DFT results

When Sn4GeTe4Se (space group R3m) is calculated with HSE06+D3, the magnetic moment is 0.00 μ_B/atom.
When Cu7Nb6 (space group R-3m) is calculated with DFT-r2SCAN, the magnetic moment is 0.17 μ_B/atom.
When CuCo2FeO5 (space group P21/m) is calculated with r²SCAN+U, the magnetic moment is 0.00 μ_B/atom.
When Br3Yb (space group R-3) is calculated with r²SCAN+rVV10, the magnetic moment is 0.00 μ_B/atom.
When InNpS6Sr2 (space group P21/c) is calculated with r²SCAN+rVV10, the magnetic moment is 0.20 μ_B/atom.
We ran DFT-r2SCAN on CeEuF6 (space group Fm-3m) and found that its magnetic moment is 0.88 μ_B/atom.
When Ti3Co4In (space group P4/mmm) is calculated with DFT-r2SCAN, the magnetic moment is 0.38 μ_B/atom.
We ran DFT-r2SCAN on HfMgScZr3 (space group P21/m) and found that its magnetic moment is 0.00 μ_B/atom.
We ran DFT-r2SCAN on AlCo2YZr (space group Imm2) and found that its magnetic moment is 0.21 μ_B/atom.
We ran r²SCANh on TlB15As8P8 (space group C2) and found that its magnetic moment is 0.00 μ_B/atom.
When CaO8Pu2Sc (space group Pmmn) is calculated with DFT-r2SCAN, the magnetic moment is 0.42 μ_B/atom.
We ran DFT-r2SCAN on CeLi3Sc2Se6 (space group C2/m) and found that its magnetic moment is 0.08 μ_B/atom.